DFT results

With Boltzmann equation in r2SCAN, we obtain for SrPb3Dy2Ta2O12 (space group P21) (temperature: 300) a directionally averaged lattice thermal conductivity κ_L at room temperature from the r2SCAN phonon BTE of 1.26 W/m-K, a 300 K lattice thermal conductivity (LTC) in the lowest-κ direction from r2SCAN Boltzmann transport calculations of 1.19 W/m-K, a highest-to-lowest directional ratio of lattice thermal conductivity κ_l at room temperature obtained by solving the BTE with r2SCAN force constants of 1.17, a r2SCAN average phonon linewidth-to-frequency ratio at room temperature of 4.8 % and a r2SCAN coherence fraction κ_C/(κ_P + κ_C) at room temperature of 46 %.
Calculations on TbTaO4 (space group P2/c) (temperature: 300) with Boltzmann equation in r2SCAN yield a directionally averaged lattice thermal conductivity κ_L at room temperature from the r2SCAN phonon BTE of 7.30 W/m-K, a minimum over directions of the r2SCAN lattice thermal conductivity (LTC) at room temperature of 5.36 W/m-K, a highest-to-lowest directional ratio of lattice thermal conductivity κ_l at room temperature obtained by solving the BTE with r2SCAN force constants of 1.69, a mean phonon Γ/ω at room temperature (r2SCAN BTE) of 1.85 % and a relative coherence contribution to the lattice thermal conductivity at room temperature (BTE, r2SCAN) of 4.16 %.